Simulation summary

We ran r²SCAN+U on Rh<sub>4</sub>FeCu<sub>3</sub>O<sub>9</sub> (P-6m2) and found that its net moment per magnetic atom with spins free to turn is 0.00 μB.